Computed values

compound; space group; measured; theory; formation energy [eV atom⁻¹]
tetragonal tin monoxide; -; formation enthalpy = -280.7 kJ/mol (298 K); PET-OMat (a learned potential that was trained on PBE), at its own relaxed structure and not DFT's; -1.29
HfSnTe4; P3m1; -; HSE06+D3(BJ); -0.55